crystal & symmetry & system & method & remark & result \\
\hline
strontium orthogermanate (Sr2GeO4) & No. 14 & interstitial O & HSE06 & - & transition level above valence band (+2/+1) 0.59 eV; transition level below conduction band (+2/+1) 4.93 eV; transition level above valence band (+1/0) 1.14 eV; transition level below conduction band (+1/0) 4.38 eV; transition level above valence band (0/-2) 2.74 eV; transition level below conduction band (0/-2) 2.79 eV \\
c-elemental silicon & - & complex formed by an interstitial C atom and a substitutional Bi impurity & r2SCAN & the host may rearrange around Bi_Si–C_i(0); the host may rearrange around Bi_Si–C_i(-1) & transition level above valence band (0/-1) 0.60 eV \\
ordered W0.5Mo0.5S2 & No. 38 & interstitial H atom & r2SCAN+rVV10 with HSE06 band edges & - & transition level above valence band (+1/0) 0.96 eV; transition level below conduction band (+1/0) 0.57 eV; transition level above valence band (0/-1) 1.22 eV; transition level below conduction band (0/-1) 0.31 eV \\
Sr3SbBO3 & No. 194 & N substitutional on O & r2SCAN with HSE06 band edges & further charges may be stable & transition level above valence band (0/-1) 0.93 eV; transition level below conduction band (0/-1) 2.00 eV \\
TlAgTe & No. 62 & Ag on the Tl site & r2SCAN+rVV10 with HSE06 band edges & - & transition level above valence band (0/-2) 0.87 eV; transition level below conduction band (0/-2) 0.22 eV \\
alpha-aluminum(III) oxide & - & interstitial Ru atom & r2SCAN with HSE06 band edges & further charges may be stable & transition level above valence band (+3/+2) 1.87 eV; transition level below conduction band (+3/+2) 6.22 eV; transition level above valence band (+2/+1) 5.49 eV; transition level below conduction band (+2/+1) 2.61 eV \\
α-quartz silicon(IV) oxide & - & complex formed by a Mg substitutional on Si and a C substitutional on O & PBE0 & C_O–Mg_Si(-3) may not be converged; C_O–Mg_Si(-4) may not be converged & transition level above valence band (-3/-4) 8.08 eV \\
zinc-blende indium monophosphide & - & interstitial Si atom & DD-RSH-CAM & further charges may be stable & transition level above valence band (+2/0) 1.41 eV; transition level below conduction band (+2/0) 0.05 eV \\
thulium oxide iodide (TmOI) & No. 129 & O on the I site & HSE06 & 4f levels left out & transition level above valence band (+1/-1) 1.25 eV; transition level below conduction band (+1/-1) 3.02 eV \\
ordered Hf0.875Zr0.125O2 & No. 2 & O vacancy, atomic position 2i: 0.24, 0.95, 0.36 & HSE06 & further charges may be stable & transition level above valence band (+2/+1) 3.55 eV; transition level below conduction band (+2/+1) 2.04 eV; transition level above valence band (+1/0) 4.10 eV; transition level below conduction band (+1/0) 1.49 eV \\
2H-WSe2 & P63/mmc & N on Se's site & r2SCAN & - & transition level above valence band (0/-1) 0.23 eV \\
HoPdBi & F-43m & Te on Bi's site & HSE06 & 4f levels left out & transition level above valence band (+1/0) 0.14 eV; transition level below conduction band (+1/0) 0.00 eV \\